crystal & symmetry & functional & result \\
\hline
Cs3Na2AgF9 & #164 & r2SCAN & unit cell volume (Z = 1) 266.4 Å³; volume per atom 17.76 Å³ \\
schafarzikite (FeSb2O4) & - & PBE+U & unit-cell volume 467.3 Å³; number of formula units Z 4 \\
Na2TiF6 & #146 & r2SCAN & unit-cell volume (hexagonal axes) 389.6 Å³; number of atoms in the cell 27 \\
PdGa & #221 & TM & unit cell volume (2 atoms) 28.67 Å³ \\
SrZn2PbTe4 & #10 & SevenNet-l3i5 (machine-learned potential) & conventional cell volume (8 atoms) 247.6 Å³; volume per atom 30.95 Å³ \\
HfSnS4 & Imma & PET-OMat-S+D3(BJ) (machine-learned potential) & volume of the unit cell 544.7 Å³; number of atoms in the cell 24 \\
ordered Zr0.25Ti0.75O2 & #3 & r²SCANh & unit-cell volume 128.0 Å³; number of atoms in the cell 12 \\
ordered Ba0.5Sr0.5TiO3 & #8 & PBEsol & conventional cell volume (20 atoms) 244.6 Å³; volume per atom 12.23 Å³ \\
D1a WNi4 & - & vdW-DF3-opt1 & cell volume V 113.3 Å³; number of atoms in the cell 10; volume per atom 11.33 Å³ \\
MgBr2 & #164 & LDA & volume of the conventional unit cell 74.94 Å³; number of formula units Z 1 \\
BaSO4 & Pnma & r²SCAN+D4 & volume of the unit cell (24 atoms) 344.2 Å³ \\
VZn8 & I4/mmm & HISS & unit cell volume 264.5 Å³; number of atoms in the cell 18 \\
K19BaO(CN2)8F3 & #5 & r²SCAN+rVV10 & conventional cell volume (96 atoms) 1722 Å³ \\
InNbO4 & P2/c & r²SCAN+D3(BJ)-ATM & unit cell volume 144.3 Å³; number of formula units Z 2; volume per atom 12.03 Å³ \\
Mg3NSb & #221 & PET-OMAD-S (machine-learned potential) & unit cell volume 81.60 Å³; number of formula units Z 1; volume per atom 16.32 Å³ \\
AgAsSe3 & #64 & r²SCAN+rVV10 & volume of the unit cell 1054 Å³; number of formula units Z 8 \\
Pb5MgSe3Te3 & #156 & GFN1-xTB (tight binding) & cell volume (12 atoms) 321.9 Å³ \\
TaNi2 & #139 & PET-OMAD-S (machine-learned potential) & volume of the unit cell 76.61 Å³; number of formula units Z 2; volume per atom 12.77 Å³ \\
Sr6RhCu & #163 & r2SCAN & cell volume (Z = 2) 684.8 Å³ \\
Sc4BiAs2Te & #65 & HSE06 & cell volume V (16 atoms) 371.5 Å³ \\
Mg5Ag & #38 & r2SCAN & unit cell volume 249.7 Å³; number of formula units Z 2; volume per atom 20.81 Å³ \\
MnSn2 & #140 & LAK & cell volume V 292.7 Å³; number of formula units Z 4; volume per atom 24.39 Å³ \\
CsKAgSb & Ama2 & LDA & volume of the conventional unit cell 547.9 Å³; number of formula units Z 4 \\
GaNbO4 & #82 & r²SCAN+rVV10 & cell volume 283.1 Å³; number of formula units Z 2 \\